{"formula": "TaO2I", "sg": "Cmcm", "case": "temperature: 300", "xc": "r2SCAN+rVV10", "lattice thermal conductivity along the most conductive direction at 300 K (dispersion-corrected r2SCAN) [W/m·K]": 20.6, "lattice contribution to the thermal conductivity at 300 K (directional average, single isotope per element, r2SCAN + BTE) [W/m·K]": 12.66, "r2SCAN BTE 4ph share of heat-carrying phonon scattering at T = 300 K [%]": 12, "phonon mean-free-path at a normalised accumulated thermal conductivity of 0.5 at 300 K (Peierls–Boltzmann equation, r²SCAN) [nm]": 41.4, "BTE-calculated LTC along the a axis at 300 K using r2SCAN [W/m·K]": 20.58, "κ_lat,b (300 K, BTE, r2SCAN) [W/m·K]": 1.32}